| Formula | Symmetry | System | Theory | Remark | Result |
|---|---|---|---|---|---|
| Ag2BeSiSe4 | I-4 | - | DFT (r2SCAN) | - | bulk elastic modulus 62 GPa |
| cubic MgMnAu₂ | Fm3̄m, #225 | - | DFT (r2SCAN) | metallic, and in good metals electrons carry most of the heat | Pugh's ratio B/G 3.15; v_l 3.61 km s⁻¹; shear wave velocity 1.71 km s⁻¹; mean sound velocity v_m 1.92 km s⁻¹; Debye temperature T_D 223 K; minimum lattice thermal conductivity κ_min 0.59 W/(m K) |
| C9H20Cl2N2O5Pt | P-1 | - | r2SCAN+rVV10 | - | effective mass of electrons at an angle of 2° to the crystallographic b axis 0.99 m₀; effective mass of electrons at an angle of 8° to the crystallographic a axis 2.6 m₀ |
| BiAlV2O8 | P-3m1 | - | r2SCAN shifted to the HSE06 gap+SOC | - | refractive index in the long-wavelength limit 2.14; high-frequency dielectric constant ε_∞ 4.59; n at 589 nm 2.23; zero-frequency electronic birefringence Δn(0) 0.085; birefringence at 589 nm 0.070; constringence 18 |
| ε-TiO | - | - | DFT (r2SCAN) | - | magnetic moment per atom 0.00 μB/atom |
| cubic Ta₃Co₃C | Fd3̄m, #227 | - | DFT (r2SCAN) | - | saturation magnetic polarisation J_s 0.55 T; P(E_F) 0.0 % |
| film of Pd (001) on BaO-terminated BaSnO₃ (001) | - | - | r2SCAN+rVV10 | - | interfacial distance 2.40 Å |
| Be2SnGeBi2As2 | C2 | - | DFT (r2SCAN) | - | average nearest-neighbor distance at the 4-coordinate Bi site 2.652 Å |
| CaIr3Si2 | Imma | - | DFT (r2SCAN) | - | computed electronic band gap E_g with SOC included 0.00 eV |
| orthorhombic NbPt₂ | Immm, #71 | (011) facet, outermost layer Pt, subsurface Nb | DFT (r2SCAN) | - | work function 5.22 eV |
| monoclinic MnAlW₂O₈ | Pc, #7 | - | r2SCAN+U | - | bulk elastic modulus 186 GPa |
| tetragonal Nb₁₄WFe | P4/mmm, #123 | - | r2SCAN+SOC | - | orbital magnetic moment of tungsten with spins along c -0.002 μB; m_orb(W) for M ∥ a -0.005 μB |
| monoclinic CrSb₂S₆ | C2/m, #12 | temp. 600 K | r2SCAN+rVV10 | - | 50% quantile of the κ_L-weighted phonon frequency distribution for a 100 nm grain size 60 1/cm; 90% quantile of the κ_L-weighted phonon frequency distribution for a 100 nm grain size 130 1/cm |
| monoclinic C₄H₁₀N₂S₄ | P2₁/c, #14 | - | sX-LDA | - | computed bandgap 0.97 eV |
| monoclinic Mg₂MnTiN₄ | P2/m, #10 | - | DFT (r2SCAN) | - | distance to the convex hull 22 meV/atom; atomisation energy per atom 5.00 eV/atom; crystallographic density D_x 4.57 g/cm³ |
| orthorhombic Li₂La₂Si₃ | Cmcm, #63 | electrons as charge carriers | HSE06+SOC | - | thermoelectric power (TEP) at 600 K with doping of 1e+18 per cubic centimetre -14 uV/K; thermoelectric power (TEP) at 600 K with doping of 1e+19 per cubic centimetre -15 uV/K; thermoelectric power (TEP) at 600 K with doping of 1e+20 per cubic centimetre -23 uV/K; thermoelectric power (TEP) at 600 K with doping of 1e+21 per cubic centimetre -42 uV/K |
| monoclinic CuPtTe₄ | P2/m, #10 | - | r2SCAN+rVV10 | - | hyperbolic bandwidth 0.00 eV; mean imaginary dielectric constant ε₂ due to interband transitions at wavelengths of 800 to 2500 nm 55 |
| rhombohedral AgInS₂ | R3̄m, #166 | Ag 3d level, reference: silver, in space group 225 | DFT (r2SCAN) | - | binding energy relative to the valence band maximum 367.27 eV; shift in binding energy -1.03 eV; core-level shift in the initial-state approximation -1.86 eV; screening contribution to the core-level shift 0.82 eV |
| hexagonal CsCuCl₃ | P6₁22, #178 | - | r2SCAN+U+rVV10 | - | average atomic basin volume of cesium from Bader analysis 36.1 Å^3; average atomic basin volume of copper from Bader analysis 10.5 Å^3; average atomic basin volume of chlorine from Bader analysis 28.5 Å^3 |
| orthorhombic La₃RhAu | Cmcm, #63 | - | DFT (r2SCAN) | - | DOS at the Fermi level 0.86 per eV per atom |
| triclinic Na₃LiH₄Se₄ | P1, #1 | - | PET-MAD-S 1.6+D3(BJ) (machine-learned potential) | doubtful | enthalpy of formation -0.68 eV/atom |
| orthorhombic HfPo₂O₆ | Immm, #71 | (011) facet | DFT (r2SCAN) | perhaps lowered by a distortion | surface energy per unit area 0.71 J/m2 |
| triclinic Pb₂IrBr₈ | P1̄, #2 | - | r2SCAN+rVV10 | - | CBM effective mass 2.60 m₀ |
| monoclinic Rh₅Ir₂Pt₅ | C2/m, #12 | - | DFT (r2SCAN) | - | interband contribution to ε_2 at 0.5 eV 177; interband contribution to ε_2 at 0.75 eV 93; interband contribution to ε_2 at 1 eV 62; interband contribution to ε_2 at 1.25 eV 47; interband contribution to ε_2 at 1.5 eV 39; interband contribution to ε_2 at 2 eV 28 |
| monoclinic Bi₁₄Mo₅O₃₆ | C2, #5 | - | r2SCAN+rVV10 | - | computed bandgap 2.71 eV |
| Ni3Si | Pm-3m | +2% biaxial strain in the (110) plane | MACE-MPA-0 (machine-learned potential) | - | average volume per atom 11.1 A^3/atom |
| tetragonal CuCoSn₄ | I422, #97 | - | optB86b-vdW | - | DOS within ~0.2 eV of E_F 0.618 states/eV per atom |
| monoclinic CsKSn₂O₃ | C2, #5 | - | DFT (PBEsol) | - | static relative permittivity 10.4 |
| tetragonal WO3 | P4/ncc | +0.75% uniaxial strain along [001] | DFT (r2SCAN) | - | optical transition energy (median) 5.190 eV; energy difference ΔE with respect to the unstrained lattice 0.268 meV/atom; σ (uniaxial, tension positive) 1.163 GPa |
| monoclinic Mo₆FeRh₃N₂ | P2₁, #4 | - | DFT (r2SCAN) | - | average volume per atom 12.9 A^3/atom |
| orthorhombic LaYPdAg | Amm2, #38 | - | DFT (r2SCAN) | - | Pd 4d orbital occupancy per atom 9.3; occupied Pd 4d band centre relative to E_F -3.26 eV; Ag 4d orbital occupancy per atom 9.7; occupied Ag 4d band centre relative to E_F -5.58 eV |
| Yb4Mg4Fe3H22 | P-43m | - | r2SCAN+SOC | The undoped crystal's own electrons and holes change the coefficient by 10 μV/K or more up to 10²¹ per cm³ at 300 K, up to 10²¹ at 600 K and up to 10²¹ at 900 K, and the second set's often at heavier doping and lower temperature too. Those values, of which some even have their sign reversed, hang on the gap, and on giving electrons and holes the same relaxation time. r2SCAN can close a real gap. HSE06 gives these bands a gap of 1.35 eV; The holes are so heavy that they may hop rather than move in bands, which the calculation assumes | intrinsic electron or hole concentration at 300 K 8.1e+20 per cm³; intrinsic electron or hole concentration at 600 K 1.9e+21 per cm³; intrinsic electron or hole concentration at 900 K 3.2e+21 per cm³ |